Simulation summary

| Compound | Symmetry | Case | experimental value | Method | Remark | Result |
|---|---|---|---|---|---|---|
| Ta3Cu5 | P4/mmm, No. 123 | +1.6% equibiaxial strain in (001) | - | DFT (PBEsol) | - | density of states within about 0.2 eV of the Fermi level 0.891 states/eV per atom; mean in-plane stress, positive in tension 2.592 GPa |
| MgFeB4 | Pbam, No. 55 | - | - | DFT (r2SCAN) | - | elastic constant (C11) 471 GPa; elastic constant (C12) 139 GPa; elastic constant (C13) 65.7 GPa; elastic constant (C22) 468 GPa; elastic constant (C23) 69.8 GPa; elastic constant (C33) 394 GPa |
| wurtz-kesterite Li2ZnSnSe4 | - | geometry optimized with r2SCAN | band gap 1.87 eV (monoclinic) | HISS | - | calculated band gap 2.96 eV |
| ScMg16Al12 | I-43m, No. 217 | - | - | DFT (r2SCAN) | - | absorption of a small sphere in water (400 to 700 nm) 6.2 μm²/μm³; absorption of a small sphere in water (700 to 1350 nm) 2.0 μm²/μm³ |
| Ca6Sn2O | Fm-3m | - | - | DFT (r2SCAN) | - | shear modulus 39.2 GPa; Young's modulus 90.6 GPa; Poisson ratio 0.16; density 3.45 g/cm³; hydrostatic bulk modulus 43.8 GPa; universal anisotropy index 0.09 |
| YPdGa2Al4 | P4/mmm, No. 123 | - | - | hybrid DFT (HSE06) | doubtful: it includes the strain energy of another functional's geometry | formation energy -0.63 eV per atom |
| MnFe | Pmma, No. 51 | - | - | DFT (r2SCAN) | - | nearest neighbours (Fe–Fe) 2.47 Å; nearest neighbours (Mn–Mn) 2.55 Å |
| Sn2OF2 | C2/m, No. 12 | - | density 5.11 g/cm³ (single crystal, measured density) | r2SCAN+rVV10 | - | energy above hull 15 meV/atom; cohesive energy 4.35 eV/atom; density 5.37 g/cm³; formation energy with spin-orbit coupling -2.028 eV/atom |
| cadmium silicon phosphide | I-42d, No. 122 | - | - | DFT (PBEsol) | - | electron effective mass 0.34 electron masses |
| BaAg2AlS4 | I222, No. 23 | - | - | DFT (r2SCAN) | - | unscreened plasma energy of free electrons 1.95 eV; least unscreened plasma energy over polarisations 1.87 eV; lowest plasmon 14.15 eV; sunlight absorbed by an opaque piece 79 %; daylight through a 10 nm film 86 %; width of hyperbolic range 0.00 eV |
| CaMnInBr5 | C2/c, No. 15 | - | - | r2SCAN+U+rVV10 | - | energy above hull 63 meV/atom; density 3.77 g/cm³ |
| film of Pbam PbZrO3(001) on P4/nmm LaOF(100) | - | - | - | r2SCAN+rVV10 | - | work of separation 1.31 J/m²; shortest distance across 2.12 Å; interface dipole 1.16 eV |
| Cs2VI3F | Immm | - | - | DFT (r2SCAN) | - | lowest optical phonon at the zone centre (negative if imaginary) 27.29 cm⁻¹ |
| Mg2GeSe4 | Pnma | Al on Ge's site, in the growth that favours it most | - | r2SCAN with HSE06 band edges | further charges may be stable | formation energy with Fermi level in mid gap 0.16 eV |
| CaLaBi | I4/mmm | - | - | r2SCAN+rVV10 | - | absorption of a small sphere in water (400 to 700 nm) 12 μm²/μm³; absorption of a small sphere in water (700 to 1350 nm) 9.5 μm²/μm³ |
| La3VO6 | Cmc21, No. 36 | 600 K | - | r2SCAN+U | - | median free path (heat carriers) 16 nm; median speed (heat carriers) 2.6 km/s; median lifetime (heat carriers) 4.7 ps |
| CuBe2Cl6 | C2/c, No. 15 | - | - | r2SCAN+rVV10 | - | electron density of states mass 9.1 m_e; effective density of conduction states at 300 K 6.9e+20 per cm³; distance to the next conduction band of its spin 0.00 eV; hole mass 8.6 m_e; hole density of states mass 10 m_e; effective density of valence states at 300 K 8.2e+20 per cm³ |
| ZrTaN | P4/nmm, No. 129 | - | - | PBEsol with spin–orbit coupling | - | plasma energy 5.1 eV; root mean square Fermi speed 0.53 ×10⁶ m/s; coupling weighted logarithmic mean phonon energy 21 meV; coupling weighted root mean square phonon energy 33 meV; lambda times mean square phonon energy 520 meV²; phonon energy below which half of lambda lies 20 meV |
| ScAu4 | I4/m, No. 87 | - | - | PBEsol with spin–orbit coupling | - | plasma energy 4.4 eV; root mean square Fermi speed 0.67 ×10⁶ m/s; states of both spins at Fermi level 0.28 per eV per atom; electron phonon coupling lambda 0.18; transport electron phonon coupling 0.18; phonon energy below which half of the transport coupling lies 9.9 meV |
| Y2Pt3AuGa4 | P-4m2 | - | - | DFT (r2SCAN) | - | electrons per atom (filled shells, Y 4d) 1.9; band centre from the Fermi level (filled shells, Y 4d) -2.59 eV; electrons per atom (filled shells, Pt 5d) 9.0; band centre from the Fermi level (filled shells, Pt 5d) -3.67 eV; electrons per atom (filled shells, Au 5d) 9.5; band centre from the Fermi level (filled shells, Au 5d) -5.32 eV |
| AgGa2 | P4/mmm, No. 123 | - | - | DFT (r2SCAN) | - | plasma frequency 7.69 eV; rms Fermi velocity 11.7 ×10⁵ m/s; resistivity times mean free path 10.2 ×10⁻¹⁶ Ω m²; lowest plasma frequency 7.06 eV; highest plasma frequency 7.98 eV; resistivity times mean free path along best axis 9.88 ×10⁻¹⁶ Ω m² |
| Ti2Ir3In2 | R-3m | - | - | DFT (r2SCAN) | - | calculated band gap 0.00 eV |
| AgNbO(SeO3)2 | Cmcm, No. 63 | mobile electrons | - | r2SCAN with spin–orbit coupling | - | highest power factor over relaxation time (300 K) 15 ×10¹⁰ W/(m K² s); highest power factor over relaxation time (600 K) 30 ×10¹⁰ W/(m K² s); highest power factor over relaxation time (900 K) 45 ×10¹⁰ W/(m K² s) |
| Hf3GeO8 | I-42m, No. 121 | germanium on the hafnium site (GeHf), 4d position, fractional coordinates 0, 0.5, 0.25 | - | DD-RSH-CAM | - | transition level above valence band (0/-2) 5.28 eV; transition level below conduction band (0/-2) 2.23 eV |